Sc6As2TeS3 (space group C2/m) by r²SCAN → real relative permittivity (n² − k²) at 633 nm 3.3, imaginary relative permittivity (2nk) at 633 nm 6.3
barium palladium silicide BaPdSi3 (space group I4mm) by r²SCAN → CIELAB lightness L* 73, colour parameter a* 1, b* coordinate in CIELAB colour space -3, chroma in the CIE L*a*b* colour space 3
MgTiPd6 (space group P4/mmm) by r²SCAN → dip position in the reflection spectrum 400 nm, minimum reflectance of the dip 61 %
HfMo2Fe9 intermetallic (space group R-3m) by r²SCAN → size of the spin moment per hafnium atom with spin-orbit interaction included 0.40 μ_B, total spin magnetic moment with spin-orbit coupling 20.84 μB per formula unit